DFT results

Calculations on Al₂B₃As₃Sb₂ in Imm2 with PBEsol yield a formation energy of 0.20 eV per atom.
With r2SCAN, we obtain for Sr2PdZn5 in Cmcm a formation energy of -0.33 eV per atom.
With r2SCAN+D4, we obtain for BaZnSi in P6₃/mmc a formation energy of -0.45 eV per atom.
With r2SCAN, we obtain for ThCr2Si2-type PrNi2As2 in I4/mmm a formation energy of -0.86 eV per atom.
Calculations on NaLaS₂ in R-3m with PBEsol+D3(BJ) yield a formation energy of -1.98 eV per atom.
With r2SCAN, we obtain for MnIr₃ in Cmcm a formation energy of -0.20 eV per atom.
With r2SCAN, we obtain for K2CaCu3F12 in C2/m a formation energy of -2.47 eV per atom.
With HSE06, we obtain for Fe₄IrCuGe₂ in P-4m2 (remark: doubtful: it includes the strain energy of another functional's geometry) a formation energy of 0.00 eV per atom.
With r2SCAN, we obtain for Cs₂NaAsBr₂Cl₄ in I4/mmm a formation energy of -1.64 eV per atom.
Calculations on MoGa₃₁Sn₇Sb₁₆AsTe₈ in Cm with r2SCAN+rVV10 yield a formation energy of -0.15 eV per atom.
With r2SCAN, we obtain for MoFe₄Ir in F-43m a formation energy of 0.03 eV per atom.
Calculations on K₂PaNpN₄ in P2/m with r2SCAN yield a formation energy of -1.24 eV per atom.
With PBEsol, we obtain for MgBi₂O₆ in P-31m a formation energy of -1.26 eV per atom.
Calculations on a random solid solution of Ba₂Y₀.₂₅Tm₀.₇₅RuO₆ in Fm-3m with r2SCAN yield a formation energy of -2.79 eV per atom.
With r2SCAN+rVV10, we obtain for KCuZrTeSe₂ in Cmcm a formation energy of -1.18 eV per atom.
Calculations on Zr₂Sn₂FeNi in P42₁2 with PET-OMat-S (machine-learned potential) yield a formation energy of -0.41 eV per atom.
With r2SCAN, we obtain for Y₄ScSiTe₅ in C2/m a formation energy of -1.50 eV per atom.
Calculations on ZnInGeN₃ in Pna2₁ with r2SCAN yield a formation energy of -0.22 eV per atom.
Calculations on Ba₂Mn₄PbGe₃ in Amm2 with SOGGA yield a formation energy of -0.13 eV per atom.
With r2SCAN, we obtain for TaWZr₂C₄ in P2/m a formation energy of -0.74 eV per atom.
Calculations on TaNb₂W₂Mo in Cmmm with RPA@r2SCAN yield a formation energy of -0.06 eV per atom.
With r2SCAN, we obtain for Zr6Ru5Pt in Immm a formation energy of -0.73 eV per atom.
Calculations on Cu2HfIn in Fm-3m with r2SCAN yield a formation energy of -0.21 eV per atom.
Calculations on Ni₇Si₁₆As in Fm-3m with r2SCAN yield a formation energy of -0.16 eV per atom.